* Li2CuP (Fm-3m): DFT (PBEsol) unit cell volume (16 atoms) 191.0 Å³